r2SCAN predicts that Y$_2$Ni$_7$Sn$_3$ (space group Cmce) has a total magnetic moment of 0.00 μB per formula unit.
r2SCAN gives technetium dinitride (space group Pa$\bar{3}$) (remark: the magnetic order is undecided) a total magnetic moment of 2.8 μB per formula unit.
r2SCAN gives Ba4Bi2O (space group I4/mmm) a total magnetic moment of 0.00 μB per formula unit.
r2SCAN predicts that Mn3Fe (space group P4/mmm) has a total magnetic moment of 5.0 μB per formula unit.
r2SCAN predicts that TiFeGa5 (space group P4/mmm) has a total magnetic moment of 0.00 μB per formula unit.
LDA gives SrCo$_3$ (space group R$\bar{3}$m) (remark: another spin order may be lower) a total magnetic moment of 3.86 μB per formula unit.
r2SCAN gives Cs$_4$Ag$_2$Te$_3$ (space group I$\bar{4}$) a total magnetic moment of 0.00 μB per formula unit.
r2SCAN predicts that RuCo$_2$Cu (space group I$\bar{4}$m2) (remark: another spin order may be lower) has a total magnetic moment of 5.64 μB per formula unit.
WC gives Fe$_2$Al$_3$ (space group P$\bar{3}$m1) (remark: not the ground state) a total magnetic moment of 3.48 μB per formula unit.
vdW-DF-cx predicts that perovskite NaOsO$_3$ (remark: in its own antiferromagnetic order) has a total magnetic moment of 0.00 μB per formula unit.
r2SCAN predicts that AcAlF$_6$ (space group R$\bar{3}$) has a total magnetic moment of 0.00 μB per formula unit.
HSE06 gives Rb2Ga2As2O7 (space group P-3m1) a total magnetic moment of 0.00 μB per formula unit.
WC gives PbOsF6 (space group R-3) (remark: another spin order may be lower) a total magnetic moment of 2.0 μB per formula unit.
r2SCAN predicts that Sc$_3$Ru$_4$Zn$_5$ (space group P$\bar{3}$m1) (remark: the magnetic order is undecided) has a total magnetic moment of 0.45 μB per formula unit.
r2SCAN predicts that V$_3$Mn$_2$ (space group P4/mmm) has a total magnetic moment of 0.16 μB per formula unit.
r2SCAN+U predicts that lithium chromite (space group Fd$\bar{3}$m) has a total magnetic moment of 0.00 μB per formula unit.
r2SCAN gives Dy$_6$Ni$_{16}$Be$_7$ (space group Fm$\bar{3}$m) (remark: 4f moments left out) a total magnetic moment of 0.00 μB per formula unit.
PBE predicts that KInIBr (space group P4/mmm) has a total magnetic moment of 0.00 μB per formula unit.
PBE gives Mn$_2$FeTe$_3$ (space group R$\bar{3}$c) (remark: another spin order may be lower) a total magnetic moment of 8.64 μB per formula unit.
HSE06 predicts that PbFCl-type bismuth(III) oxybromide has a total magnetic moment of 0.00 μB per formula unit.
r2SCAN gives BaMn$_2$V$_2$O$_8$ (space group R$\bar{3}$) a total magnetic moment of 0.00 μB per formula unit.
HSE06 predicts that K$_2$SrCdNiS$_4$ (space group Cm) (remark: another spin order may be lower) has a total magnetic moment of 2.00 μB per formula unit.
HSEsol gives Ba6Sn2NBr (space group P21/c) a total magnetic moment of 0.00 μB per formula unit.
r2SCAN gives MnGa$_4$ (space group Im$\bar{3}$m) a total magnetic moment of 0.00 μB per formula unit.